Simulation summary

* Fe6PtAg (P4/mmm): PBEsol conventional cell volume (Z = 1) 100.5 Å³